First-principles data

crystal; space group; method; result
hexagonal ZnSe; -; PBE; unit-cell volume (Z = 2) 94.27 Å³
monoclinic Si₃GeO₈; C2/m; PBE; "unit-cell volume 202.7 Å³; number of atoms in the cell 24"